PET-MAD-S 1.6 (machine-learned potential) predicts that PdPtSi2 [#26] has a unit-cell volume of 119.5 Å³, a number of atoms in the cell of 8 and a volume per atom of 14.94 Å³.

r2SCAN predicts that Ni2Fe3Ca [#191] has a cell volume of 88.38 Å³ and a number of formula units Z of 1.

PBEsol gives W2VGe3Si3 [#107] a conventional cell volume (Z = 2) of 249.5 Å³.

PBEsol gives YLuO4 [#8] a unit cell volume (Z = 2) of 148.0 Å³.

r2SCAN+rVV10 predicts that Nb2NaKO6 [#146] has a conventional cell volume (hexagonal axes) of 748.8 Å³ and a number of atoms in the cell of 60.

r2SCAN gives CuLiTe [#216] a cell volume of 226.2 Å³, a number of formula units Z of 4 and a volume per atom of 18.85 Å³.

PET-OMat-S (machine-learned potential) gives Ga3SbNAs3 [Pmm2] a unit cell volume (8 atoms) of 177.7 Å³.

PBEsol gives AlGaSSe2 [#9] a unit-cell volume of 472.1 Å³ and a number of formula units Z of 4.

BEEF-vdW gives InPtSc [#189] a unit cell volume of 180.4 Å³ and a number of formula units Z of 3.

r2SCAN0 gives monoclinic Cu2SiS3 [Cc] a unit cell volume (Z = 4) of 422.2 Å³.

PBEsol predicts that CsCl-type HgCa has a cell volume V of 51.92 Å³ and a number of atoms in the cell of 2.

PET-OMat-S (machine-learned potential) predicts that PtPd3 [R-3m] has a unit cell volume (hexagonal axes, Z = 3) of 184.1 Å³ and a volume per atom of 15.34 Å³.

rev-vdW-DF2 predicts that AlBP2 [P3m1] has a volume of the unit cell (8 atoms) of 128.5 Å³.

PBEsol gives Al2Mg3Ba [#191] a conventional cell volume (6 atoms) of 153.7 Å³ and a volume per atom of 25.62 Å³.

PBEsol predicts that VS2 [Imma] has a volume of the unit cell of 339.8 Å³ and a number of formula units Z of 4.

r2SCAN gives In2Pt8Pd [#71] a cell volume (22 atoms) of 368.3 Å³.

r2SCAN+SOC gives In4N2PAs [P3m1] a volume of the conventional unit cell (Z = 1) of 166.6 Å³ and a volume per atom of 20.82 Å³.

rigid-ion Morse (force field) predicts that TiGe2O6 [#162] has a volume of the unit cell (Z = 1) of 88.15 Å³ and a volume per atom of 9.794 Å³.

r2SCAN predicts that InZnGeAs3 [#8] has a conventional cell volume of 293.5 Å³, a number of formula units Z of 2 and a volume per atom of 24.46 Å³.

r2SCAN+rVV10 predicts that Pb3SBr4 [#11] has a volume of the conventional unit cell of 497.0 Å³ and a number of formula units Z of 2.

PET-OMat-S (machine-learned potential) predicts that NbW2Mo9 [Immm] has a volume of the conventional unit cell (Z = 2) of 385.0 Å³.

r2SCAN+rVV10 gives MgNaKTe2 [#119] a unit-cell volume (10 atoms) of 332.1 Å³ and a volume per atom of 33.21 Å³.

HSE06 gives cubic double perovskite TaAlSr2O6 a volume of the unit cell of 471.7 Å³ and a number of formula units Z of 4.

r2SCAN predicts that Ru4YB4 [#86] has a unit-cell volume (Z = 2) of 220.9 Å³.